Calculated properties

- amorphous Ga8Se62S30: r2SCAN with HSE06's shift (remark: a learned potential made the glass) refractive index at 1550 nm 2.499
- non-crystalline As–Te–Se (23 at.% As, 36 at.% Te and 41 at.% Se): r2SCAN with HSE06's shift (remark: a learned potential made the glass) refractive index at 1550 nm 3.726
- non-crystalline Ge–Te–Se (22 at.% Ge, 63 at.% Te and 15 at.% Se): r2SCAN with HSE06's shift (remark: a learned potential made the glass) refractive index at 1550 nm 4.125
- non-crystalline Ga–Te–S (10 at.% Ga, 55 at.% Te and 35 at.% S): r2SCAN with HSE06's shift (remark: a learned potential made the glass) refractive index at 1550 nm 4.046
- non-crystalline Ge–Te–Se (37 at.% Ge, 56 at.% Te and 7 at.% Se): r2SCAN with HSE06's shift (remark: a learned potential made the glass) refractive index at 1550 nm 4.340
- non-crystalline Ge–Se (42 at.% Ge and 58 at.% Se): r2SCAN with HSE06's shift (remark: a learned potential made the glass) refractive index at 1550 nm 2.886
- non-crystalline Si–Sb–Te (18 at.% Si, 18 at.% Sb and 64 at.% Te): r2SCAN with HSE06's shift (remark: a learned potential made the glass) refractive index at 1550 nm 3.701